r²SCAN+U predicts that Ag2NiF6 (space group C2/m) has a mean atomic volume of 13.2 Å³/atom.
r²SCAN predicts that Au2Zn (space group #139) has a hyperbolic bandwidth of 0.00 eV, a chroma of 16, a L* value of 91, a CIELAB a* of 2, a b* value of 16 and a smallest principal plasma frequency ħω_p of 8.55 eV.